With r2SCAN, we obtain for Cu$_{3}$Pd$_{3}$Se$_{8}$ (R$\bar{3}$m) a mean Bader basin volume (Cu) of 14.0 Å³, a mean Bader basin volume (Pd) of 15.6 Å³ and a mean Bader basin volume (Se) of 24.1 Å³.